Calculated properties

We ran r2SCAN+U on CaZnNiF6 (P42nm) (at 300 K) and found that its median free path of the heat carriers is 9.8 nm, its median group velocity of heat-carrying phonons is 2.6 km s⁻¹ and its median heat-carrier lifetime is 3.5 ps.